Calculated properties

NaCd₂GaSe₄ (space group I4̄) | HSE06 | calculated lowest direct band-gap energy E_dir: 1.944 eV
H6SeSBr2 (space group R3m), +1% biaxial strain in the (0001) plane | sX-LDA | calculated lowest direct band-gap energy E_dir: 5.095 eV
SrPbPI (space group Pmm2), with the lattice vectors of SrPbPBr | HISS | calculated lowest direct band-gap energy E_dir: 1.678 eV | median optical transition energy: 4.551 eV
Mg₂ZrPbO₆ (space group R3), with the lattice vectors of Mg₂ZrSnO₆ | r²SCAN | calculated lowest direct band-gap energy E_dir: 2.999 eV
Cd4SSe2Te (space group Pmm2) | TASK | calculated lowest direct band-gap energy E_dir: 1.792 eV
RbNaMg2P2 (space group P4mm), on the lattice of KNaMg2P2 | HSE06 | calculated lowest direct band-gap energy E_dir: 2.262 eV
FeGa₂ (space group Fddd) | PBE0 | calculated lowest direct band-gap energy E_dir: 1.793 eV
KAg₂PSe₄ (space group I4̄2m), with the lattice vectors of KAg₂PS₄ | r²SCAN | calculated lowest direct band-gap energy E_dir: 1.032 eV
W₂SO₅ (space group P4mm), sheared by +3.6% between the [001] and [110] axes | TM (remark: doubtful: it relaxed to a cell whose proportions differ from the given one's by over 8%) | calculated lowest direct band-gap energy E_dir: 0.844 eV
Li₂SiF₆ (space group P3̄1m) | M05-2X | calculated lowest direct band-gap energy E_dir: 15.46 eV
AlSb (space group F-43m), -2% uniaxial strain along [111] | revPBE0 | calculated lowest direct band-gap energy E_dir: 2.835 eV [experimental value: unstrained AlSb (F-43m): smallest direct gap = 2.3 eV (300 K)]
Mg₂Al₂Se₃Te₂ (space group P3̄m1) | HSE06+D3(BJ) | calculated lowest direct band-gap energy E_dir: 2.886 eV | directionally averaged hole effective mass (harmonic mean): 0.637 m0
wurtzite MgSe (space group P63mc), -1% biaxial strain in the (0001) plane | evGW0@PBEsol | calculated lowest direct band-gap energy E_dir: 4.444 eV [experimental value: unstrained MgSe (zinc blende, F-43m): band gap = 4.05 eV (300 K)]
CdB₂ZrS₃O₃ (space group P1) | HISS | calculated lowest direct band-gap energy E_dir: 4.139 eV | directionally averaged hole effective mass (harmonic mean): 1.657 m0 | polycrystalline shear modulus in the Voigt-Reuss-Hill approximation: 22.17 GPa | aggregate Young's modulus Y (VRH): 55.23 GPa | Poisson's ratio (Voigt–Reuss–Hill average): 0.246 | aggregate compressional wave velocity V_P: 4.319 km s⁻¹
C₁₀H₄Br₄N₂ (space group Cc) | HISS | calculated lowest direct band-gap energy E_dir: 4.678 eV
beta-Ga₂Se₃ (space group Cc), uniaxial strain ∥ [001]: -2% | LDA | calculated lowest direct band-gap energy E_dir: 0.982 eV [experimental value: unstrained Ga2Se3 (β, Cc): band gap = 1.98 eV (300 K, electrical)]